Calculated properties

Nb3 P4 (space group Immm) by PET-MAD-S 1.6 (machine-learned potential) (remark: doubtful: it relaxed to a cell whose proportions differ from the given one's by over 8%) → conventional cell volume 213.2 Å³, number of formula units Z 2
rock-salt InN (space group Fm-3m) by GGA-PBE → conventional cell volume (8 atoms) 103.6 Å³, volume per atom 12.95 Å³
Fe2 O7 P2 (space group C2/m) by r²SCAN+U → conventional cell volume (22 atoms) 397.1 Å³
Al4PtNi (space group P2/m) by r²SCAN-L → conventional cell volume 84.37 Å³, number of formula units Z 1
Cu1 Pt4 (space group R-3m) by r²SCAN → conventional cell volume (hexagonal axes) 219.6 Å³, number of atoms in the cell 15
Co1 Cu3 Mn4 Zn8 (space group Fmmm) by SevenNet-0 (machine-learned potential) (remark: doubtful: it relaxed to a cell whose proportions differ from the given one's by over 8%) → conventional cell volume (64 atoms) 847.3 Å³, volume per atom 13.24 Å³
Ag2 Au2 Ti3 Zr5 (space group Imm2) by PET-OMat-S (machine-learned potential) → conventional cell volume 478.0 Å³, number of atoms in the cell 24
Pb6 S5 Se1 (space group C2/m) by DFT-LDA → conventional cell volume 597.7 Å³, number of atoms in the cell 24, volume per atom 24.91 Å³
Cr1 Fe1 V4 (space group P4/mmm) by r²SCAN → conventional cell volume (6 atoms) 75.60 Å³
Nb3 O12 Ta3 Zr2 (space group P1) by SevenNet-0 (machine-learned potential) → conventional cell volume 287.1 Å³, number of formula units Z 1, volume per atom 14.35 Å³
Cl3 K1 Na2 (space group Immm) by DFT-LDA → conventional cell volume (12 atoms) 279.7 Å³
Br3 Ca3 P1 (space group Pm-3m) by LC-ωPBE → conventional cell volume 201.3 Å³, number of atoms in the cell 7
Cs2MgSnTe4 (space group I-42m) by GGA-PBEsol → conventional cell volume (16 atoms) 605.7 Å³
Ag6 As1 Na3 P5 Sc3 (space group P3) by GGA-PBE → conventional cell volume 336.7 Å³, number of atoms in the cell 18
As16 Au1 Co7 O48 (space group P1) by r²SCAN+U → conventional cell volume 732.2 Å³, number of formula units Z 1
Al1 Ga1 Li2 Ni2 Zr2 (space group P-4m2) by r²SCAN → conventional cell volume (8 atoms) 113.7 Å³, volume per atom 14.21 Å³
pyrite LiO2 by r²SCAN+D4 → conventional cell volume 107.3 Å³, number of formula units Z 4
Co2 Cu1 Pt1 (space group P4mm) by GGA-PBEsol → conventional cell volume 47.76 Å³, number of atoms in the cell 4, volume per atom 11.94 Å³
As7 Ga1 In6 (space group R3) by GGA-PBEsol → conventional cell volume (hexagonal axes, Z = 3) 1150 Å³
YScSi2O7 (space group C2) by PET-OMAD-S (machine-learned potential) → conventional cell volume (Z = 2) 266.5 Å³
Ge2 Ni1 Ru1 Sr1 (space group I-4m2) by GGA-PBEsol → conventional cell volume 179.7 Å³, number of atoms in the cell 10
cubic perovskite CsMgH3 by r²SCAN → conventional cell volume (5 atoms) 76.10 Å³
cubic BaSnO3 (space group Pm-3m) by optPBE-vdW → conventional cell volume 73.24 Å³, number of atoms in the cell 5
Ca1 Co1 Ni1 Pb2 (space group P4_2/mmc) by MACE-MPA-0 (machine-learned potential) → conventional cell volume (10 atoms) 225.6 Å³